{"formula": "U₃F₁₂·H₂O", "sg": "Cm", "xc": "r2SCAN+U", "other spins edge below the valence band top [eV]": 2.09, "other spins edge above the conduction band bottom [eV]": 1.04}
{"formula": "LaMg₇Ni₅ intermetallic", "sg": "Imm2", "xc": "DFT-r2SCAN", "states at the Fermi level per eV per atom of its element (La 5d)": 1.12, "states at the Fermi level per eV per atom of its element (La 4f)": 0.059, "states at the Fermi level per eV per atom of its element (Ni 3d)": 0.50}
{"formula": "cubic Rb₂GeF₆", "sg": "Fm3̄m", "xc": "DFT-r2SCAN", "remark": "doubtful", "density [g/cm³]": 3.877}
{"formula": "Li₂CuSbS₄", "sg": "I4̄2m", "xc": "r2SCAN shifted to the HSE06 gap", "calculated onset above band gap [eV]": 0.12, "onset of direct absorption at 10 per μm [eV]": 2.23, "direct absorption at 589 nm [per μm]": 3.2, "efficiency of an ideal solar cell 0.5 μm thick by direct absorption [%]": 20.9}
{"formula": "Pd₅SbAs(001) surface", "sg": "P4/mmm", "case": "half a plane of As termination above 2 Pd", "xc": "DFT-r2SCAN", "outer atoms move out from slab middle (As) [Å]": -0.26}
{"formula": "Zr₃NiIr₂Ga₂Al", "sg": "Amm2", "xc": "DFT-r2SCAN", "nearest neighbours (Ni–Al) [Å]": 2.46, "nearest neighbours (Ni–Ga) [Å]": 2.48, "nearest neighbours (Ir–Al) [Å]": 2.69, "nearest neighbours (Zr–Ir) [Å]": 2.75}
{"formula": "RhAs2", "sg": "P21/c", "case": "neutral Rh vacancy, Rh-rich", "xc": "DFT-r2SCAN", "formation energy [eV]": 4.39}
{"formula": "La₂Sc₂Ge₂N", "sg": "I4/mmm", "case": "La_{Sc}⁰, supercell size: 35 atoms, reference: pure elements", "xc": "DFT-r2SCAN", "formation energy [eV]": 1.76}
{"formula": "Ba₂Rh₃Bi₄ intermetallic", "sg": "Fmmm", "xc": "r2SCAN+rVV10", "sizes of spin moments (with spin-orbit coupling, Rh) [μB]": 0.24, "net spin moment (with spin-orbit coupling) [μB per formula unit]": 0.76}
{"formula": "bismuth selenide (Bi₃Se₄)", "sg": "R3̄m", "xc": "r2SCAN+rVV10", "plasma frequency along a [eV]": 3.57, "plasma frequency along b [eV]": 3.57, "plasma frequency along c [eV]": 1.83, "highest plasma frequency of any direction [eV]": 3.57}
{"formula": "CaCdTe₂O₈", "sg": "P2/c", "xc": "DFT-r2SCAN", "net magnetic moment [μB per atom]": 0.00}
{"formula": "Cs2CaNiCl6", "sg": "R-3m", "xc": "r2SCAN+U+rVV10", "nearest neighbours (Ni–Cl) [Å]": 2.41, "nearest neighbours (Ca–Cl) [Å]": 2.66, "nearest neighbours (Cs–Cl) [Å]": 3.61}